DFT results

Calculations on Al1 Ga2 La1 Pt1 (No. 44) with DFT-r2SCAN yield a unit cell volume of 200.4 Å³ and a number of formula units Z of 2.